Computed values

With DFT (PBEsol), we obtain for ScZr3N4 (Cmmm) a conventional cell volume (Z = 2) of 185.9 Å³.
Calculations on Sr4PdO5 (I4/m) with DFT (r2SCAN) yield a conventional cell volume (Z = 2) of 317.4 Å³.
With PET-OMAD-S (machine-learned potential), we obtain for Ge3As4 (P63/m) a conventional cell volume of 364.6 Å³ and a number of formula units Z of 2.
Calculations on FeSeO (P21/c) with DFT (r2SCAN) yield a conventional cell volume of 143.2 Å³ and a number of formula units Z of 4.
Calculations on BaSrHf2O6 (P4/mmm) with AM05 yield a conventional cell volume (10 atoms) of 140.8 Å³ and a volume per atom of 14.08 Å³.
With EAM (force field), we obtain for TiW2Ta2 (Cm) a conventional cell volume of 170.3 Å³, a number of formula units Z of 2 and a volume per atom of 17.03 Å³.
Calculations on Mg5ZnS2Se2Te2 (P1) with DFT (PBEsol) yield a conventional cell volume of 315.0 Å³ and a number of formula units Z of 1.
With DFT (r2SCAN), we obtain for Au5Cu3 (I4mm) a conventional cell volume (Z = 2) of 245.9 Å³.
With r2SCAN+D3, we obtain for sodamide (Pmmn) a conventional cell volume of 72.24 Å³ and a number of atoms in the cell of 8.
Calculations on heptachromium tricarbide (Pnma) with rVV10 yield a conventional cell volume of 381.6 Å³ and a number of formula units Z of 4.
With MACE-MPA-0 (machine-learned potential), we obtain for tetragonal potassium chromium trifluoride (remark: doubtful: it relaxed to a cell whose proportions differ from the given one's by over 8%) a conventional cell volume of 302.8 Å³, a number of atoms in the cell of 20 and a volume per atom of 15.14 Å³.
Calculations on strontium diphosphate (Pnma) with DFT (r2SCAN) yield a conventional cell volume (Z = 4) of 635.4 Å³ and a volume per atom of 14.44 Å³.
Calculations on TiH (Ibam) with DFT (r2SCAN) yield a conventional cell volume (32 atoms) of 315.5 Å³ and a volume per atom of 9.860 Å³.
Calculations on Pb4Hf3RuO12 (P4/mmm) with DFT (PBEsol) yield a conventional cell volume (20 atoms) of 268.4 Å³.
Calculations on Sc3C2 (P-3m1) with PET-MAD-S 1.6 (machine-learned potential) (remark: doubtful: it relaxed to a cell whose proportions differ from the given one's by over 8%) yield a conventional cell volume (5 atoms) of 77.35 Å³.
With DFT (r2SCAN), we obtain for CaHfMnH6 (F-43m) a conventional cell volume of 297.0 Å³ and a number of atoms in the cell of 36.
With r2SCAN+rVV10, we obtain for MgPt3O6 (Cmmm) a conventional cell volume of 222.0 Å³ and a number of atoms in the cell of 20.
Calculations on Cd2TeS (Cm) with DFT (PBEsol) yield a conventional cell volume of 467.5 Å³ and a number of formula units Z of 4.
With DFT (r2SCAN), we obtain for PaFe4P12 (Im-3) a conventional cell volume of 466.5 Å³ and a number of atoms in the cell of 34.
Calculations on Ga4Se3S (P63mc) with r2SCAN+D3(BJ) yield a conventional cell volume of 380.7 Å³ and a number of formula units Z of 2.
Calculations on Ta2Te5 (P63/mmc) with r2SCAN+rVV10 yield a conventional cell volume (14 atoms) of 403.3 Å³.
With DFT (r2SCAN), we obtain for Eu2FeH6 (Fm-3m) a conventional cell volume (36 atoms) of 383.4 Å³.
Calculations on Ca4Ti3SnSi4O20 (P-1) with hybrid DFT (HSE06) yield a conventional cell volume of 374.7 Å³ and a number of formula units Z of 1.
With DFT (r2SCAN), we obtain for Li5Mg3Pd5Ge5 (R3m) a conventional cell volume (hexagonal axes, Z = 3) of 839.2 Å³.